HSE predicts that NdCrO3 (Pnma) has a conventional cell volume of 229.0 Å³ and a number of formula units Z of 4.
GGA-PBE predicts that wurtzite SiGe (P63mc) has a conventional cell volume of 87.68 Å³, a number of atoms in the cell of 4 and a volume per atom of 21.92 Å³.
GGA-PBEsol predicts that Ge2 Hf1 Ti1 (P4/mmm, tetragonal) has a conventional cell volume of 72.90 Å³ and a number of formula units Z of 1.
r²SCAN gives O12 Pm6 W1 (R-3, rhombohedral) a conventional cell volume (hexagonal axes) of 845.9 Å³, a number of formula units Z of 3 and a volume per atom of 14.84 Å³.
r²SCAN predicts that Cr3 Ge2 Mn3 (R32, rhombohedral) has a conventional cell volume (hexagonal axes, Z = 3) of 274.7 Å³.
MACE-MPA-0 (machine-learned potential) predicts that Al1 B2 Re2 (Cmmm, orthorhombic) has a conventional cell volume (10 atoms) of 104.5 Å³ and a volume per atom of 10.45 Å³.
r²SCAN gives N5 Sc3 Y2 (I4/mmm, tetragonal) a conventional cell volume (20 atoms) of 257.0 Å³.
rVV10 gives ZrSPo (Pnma) a conventional cell volume (12 atoms) of 345.4 Å³ and a volume per atom of 28.78 Å³.
r²SCAN predicts that As1 Fe2 P1 Se2 (P2_1, monoclinic) has a conventional cell volume of 180.8 Å³ and a number of formula units Z of 2.
MACE-MPA-0 (machine-learned potential) predicts that Au2 Cu2 La1 (I4/mmm, tetragonal) has a conventional cell volume of 202.7 Å³ and a number of atoms in the cell of 10.
revTPSS predicts that monoclinic CuF2 (P21/c) has a conventional cell volume (6 atoms) of 70.74 Å³.
r2SCAN+rVV10 gives Bi5 Li17 Te5 Th2 (P3m1, trigonal) a conventional cell volume (29 atoms) of 718.0 Å³ and a volume per atom of 24.76 Å³.
r²SCAN gives Ge1 Si1 Sn2 (I-42d, tetragonal) a conventional cell volume of 447.7 Å³ and a number of formula units Z of 4.
HSE predicts that Ba1 Ca1 Fe1 S6 Sr1 (F-43m, cubic) has a conventional cell volume (40 atoms) of 946.1 Å³.
rev-vdW-DF2 predicts that As1 Au1 K1 Rb1 (P2_1/m, monoclinic) has a conventional cell volume (8 atoms) of 246.5 Å³ and a volume per atom of 30.81 Å³.
r2SCAN+rVV10 gives BaBi3 (Pm-3m) a conventional cell volume (Z = 1) of 133.3 Å³ and a volume per atom of 33.32 Å³.
BEEF-vdW gives Ag1 Ga1 Hg2 S2 Se2 (Cm, monoclinic) a conventional cell volume of 437.3 Å³, a number of formula units Z of 2 and a volume per atom of 27.33 Å³.
r²SCAN predicts that cubic Ni4N has a conventional cell volume of 50.60 Å³ and a number of formula units Z of 1.
r²SCAN predicts that BaCaAs2O7 (P-1) has a conventional cell volume (22 atoms) of 331.1 Å³ and a volume per atom of 15.05 Å³.
HSE06+D3 predicts that C3 S8 (P-1, triclinic) has a conventional cell volume (Z = 2) of 490.8 Å³.
optB86b-vdW predicts that cubic MoC (Fm-3m) has a conventional cell volume (Z = 4) of 82.76 Å³.
PET-OMAD-S (machine-learned potential) gives Cd8 S1 Se1 Te6 (F-43m, cubic) a conventional cell volume of 2059 Å³ and a number of formula units Z of 4.
LAK predicts that S2 Sn1 (Fd-3m, cubic) has a conventional cell volume of 1159 Å³ and a number of formula units Z of 16.
r²SCAN predicts that O4 Sn1 Zr1 (P2/c, monoclinic) has a conventional cell volume (Z = 2) of 146.8 Å³.